{"compound": "boron subphosphide (B6P)", "space_group": "R-3m", "system": "evaluated at temperature T = 300 K", "method": "DFT (r2SCAN)", "κ_L [W/m-K]": 200, "phonon thermal conductivity of the isotopically pure crystal [W/m-K]": 230, "κ_lat (grain size 100 nm) [W/m-K]": 46, "lattice contribution to the thermal diffusivity [mm²/s]": 93, "constant-volume volumetric heat capacity ρc_v [MJ/(m³ K)]": 2.18, "heat-capacity-weighted anharmonic phonon linewidth as a percentage of frequency": 0.14, "experiment": "thermal conductivity = 0.38 W/(cm K) (rhombohedral)"}
{"compound": "RuSeS", "space_group": "P213", "system": "(210) surface", "method": "DFT (r2SCAN)", "remark": "may be polar", "E_surf [J m⁻²]": 1.46}
{"compound": "CuFeO(PO4)", "space_group": "Pnma", "method": "DFT (r2SCAN)", "maximum atomic magnetic moment μ_max [μ_B]": 3.81, "J_s [T]": 0.00, "magnetic energy difference ΔE = E_other − E_FM (lowest-energy other order) [meV per magnetic atom]": -83}
{"compound": "RbHgV2Br8", "space_group": "C2/m", "method": "r²SCAN+U+rVV10", "magnetic moment [μ_B/atom]": 0.00}
{"compound": "HfIr2Zn(110) slab", "space_group": "Fm-3m", "system": "6.6 Å thick film", "method": "DFT (r2SCAN)", "E_surf [J m⁻²]": 2.25}
{"compound": "BaPb2C2O6F2", "space_group": "R-3m", "system": "sheet, 1 layer", "method": "rVV10", "energy of cleavage [J m⁻²]": 0.56}
{"compound": "Zr5Co", "space_group": "Cmcm", "method": "DFT (r2SCAN)", "maximum atomic magnetic moment μ_max [μ_B]": 0.94, "J_s [T]": 0.00, "unsigned degree of spin polarisation at E_F [%]": 0.00, "magnetic energy difference ΔE = E_other − E_FM (lowest-energy other order) [meV per magnetic atom]": -21}
{"compound": "La3Au8Ga3", "space_group": "C2/m", "method": "DFT (r2SCAN)", "single-crystal elastic constant C11 [GPa]": 124, "single-crystal elastic constant C12 [GPa]": 79.1, "single-crystal elastic constant C13 [GPa]": 66.8, "single-crystal elastic constant C22 [GPa]": 155, "single-crystal elastic constant C23 [GPa]": 83.9, "single-crystal elastic constant C33 [GPa]": 148}
{"compound": "KUTiO5", "space_group": "C2/c", "method": "r²SCAN+U", "heat of formation [eV per atom]": -3.19}
{"compound": "Cu2Au3Al2", "space_group": "Immm", "method": "DFT (r2SCAN)", "optical absorption per unit volume of a small spherical particle in water between 400 and 700 nm [μm²/μm³]": 16, "optical absorption per unit volume of a small spherical particle in water between 700 and 1350 nm [μm²/μm³]": 4.5}
{"compound": "α-platinum(IV) oxide", "space_group": "P-3m1", "method": "r²SCAN+rVV10", "m_n* parallel to the (001) plane [m_e]": 0.84, "m_e* along c [m_e]": 1.3}
{"compound": "Sn2AsTe", "space_group": "R-3m", "method": "r²SCAN+rVV10", "mean atomic volume [Å3/atom]": 27.1}
{"compound": "Ca2NdN2Cl", "space_group": "P-3m1", "method": "vdW-DF-cx", "mean atomic volume [Å3/atom]": 18.0}
{"compound": "pseudocubic Si3P4", "space_group": "P-43m", "system": "P vacancy, in the growth that favours it most", "method": "r²SCAN with HSE06 band edges", "formation energy in the +2 charge state with the Fermi level at the valence band maximum [eV]": 2.51, "formation energy in the +1 charge state with the Fermi level at the valence band maximum [eV]": 2.09, "formation energy in the 0 charge state with the Fermi level at the valence band maximum [eV]": 2.50, "formation energy in the -1 charge state with the Fermi level at the valence band maximum [eV]": 3.23}
{"compound": "Ag2AuSiTe4", "space_group": "I-42m", "method": "r²SCAN+rVV10", "interband imaginary permittivity ε″ at 3 eV": 7.4, "interband imaginary permittivity ε″ at 5 eV": 9.0}
{"compound": "hexagonal gallium(III) nitride", "system": "fluorine interstitial neighboring a lithium atom occupying a gallium lattice site", "method": "hybrid DFT (HSE06)", "remark": "Li_Ga–F_i can rearrange into a lower defect; shallow levels aren't counted", "minimum stable charge [e]": -3}
{"compound": "RbMnHP3O10", "space_group": "C2/c", "method": "r²SCAN+U", "size of the Mn NMR quadrupolar coupling C_Q [MHz]": 50.8, "max. NQR freq. (Mn) [MHz]": 14.6, "principal EFG component V_zz at the H site [×10²¹ V/m²]": 0.59, "electric field gradient asymmetry η at the hydrogen nucleus": 0.51, "size of the H NMR quadrupolar coupling C_Q [MHz]": 0.041, "max. NQR freq. (H) [MHz]": 0.036}
{"compound": "Sr2ZrO4", "space_group": "Pbam", "system": "chlorine atom occupying an oxygen lattice site, 4g (0.21, 0.05, 0)", "method": "r²SCAN with HSE06 band edges", "remark": "further charges may be stable", "free-to-bound emission linewidth at 300 K (hole capture in charge state 0) [eV]": 0.66}
{"compound": "Cu2AsS3", "space_group": "Cc", "method": "DFT (r2SCAN)", "remark": "metallic, and in good metals electrons carry most of the heat", "K/μ": 3.39, "speed of longitudinal sound waves [km/s]": 4.23, "transverse wave speed c_T [km/s]": 1.95, "mean sound velocity v_m [km/s]": 2.19, "Debye temperature θ_D [K]": 246, "minimal lattice thermal conductivity (k_min) [W/m-K]": 0.64}
{"compound": "Cr3CP", "space_group": "Cmcm", "method": "DFT (r2SCAN)", "bulk modulus B_0 [GPa]": 137}
{"compound": "β-vanadia", "space_group": "P21/m", "method": "r²SCAN+rVV10 with HSE06 band edges", "p-type Fermi-level pinning energy relative to the valence band maximum [eV]": 1.83, "n-type Fermi-level limit below the conduction band edge [eV]": -0.31}
{"compound": "PdIn2", "space_group": "Fm-3m", "method": "DFT (r2SCAN)", "G [GPa]": 27.7, "modulus of elasticity [GPa]": 75.3, "negative ratio of transverse to axial strain": 0.36, "crystal density [g cm⁻³]": 8.54, "B [GPa]": 90.1, "A_U": 0.03}
{"compound": "NiSi on an In2AsP(110) substrate", "method": "DFT (r2SCAN)", "energy per unit interface area [J m⁻²]": 1.17}
{"compound": "YbMgNi4", "space_group": "F-43m", "method": "DFT (r2SCAN)", "mean atomic volume [Å3/atom]": 13.7}